- FeB-type TiSi (Pnma), dilute Ir solute: DFT-r2SCAN (remark: it replaces Si; with a chemical potential of -0.59 eV for the replaced atom) dissolution energy from the elemental solute 0.11 eV
- Heusler Co2FeSi, palladium dissolved at low concentration: DFT-r2SCAN (remark: it replaces Si; with a chemical potential of -1.23 eV for the replaced atom) dissolution energy from the elemental solute 0.55 eV
- G-phase Ti6Ni16Si7, iron dissolved at low concentration: DFT-r2SCAN (remark: it replaces Ti; with a chemical potential of -1.59 eV for the replaced atom) dissolution energy from the elemental solute 0.35 eV
- fcc platinum, cobalt dissolved at low concentration: DFT-r2SCAN (remark: it replaces Pt) dissolution energy from the elemental solute -0.64 eV, ΔH_soln (at solute saturation) 0.06 eV, volume change -2.6 Å³ per solute atom, magnetic moment m of the solute 2.4 μ_B
- rock-salt yttrium monoarsenide, aluminum dissolved at low concentration: DFT-r2SCAN (remark: it replaces Y; with a chemical potential of -3.63 eV for the replaced atom) dissolution energy from the elemental solute 0.59 eV
- Cu2HgSnS4 (I-42m), dilute Ga solute: DFT-r2SCAN (remark: it replaces Sn; with a chemical potential of -0.51 eV for the replaced atom) dissolution energy from the elemental solute -1.32 eV
- Ge2 Hf3 (P4/mbm, No. 127), dilute boron atom occupying a germanium lattice site (BGe): DFT-r2SCAN (remark: with a chemical potential of -1.13 eV for the replaced atom) dissolution energy from the elemental solute 0.09 eV
- WC-type MoN (P-6m2), dilute Ti solute on Mo's site: DFT-r2SCAN (remark: with a chemical potential of 0.0 eV for the replaced atom) dissolution energy from the elemental solute -3.58 eV
- Co1 Ru7 (P-6m2, No. 187), silicon dissolved at low concentration: DFT-r2SCAN (remark: it replaces Ru; with a chemical potential of 0.0 eV for the replaced atom) dissolution energy from the elemental solute -0.79 eV
- Co1 Ni1 Si4 (P4/mmm, No. 123), arsenic dissolved at low concentration: DFT-r2SCAN (remark: it replaces Si; with a chemical potential of -0.32 eV for the replaced atom) dissolution energy from the elemental solute 0.75 eV
- In1 Pt1 Sr1 (Pnma, No. 62), silicon dissolved at low concentration: DFT-r2SCAN (remark: it replaces In; with a chemical potential of -0.7 eV for the replaced atom) dissolution energy from the elemental solute -0.46 eV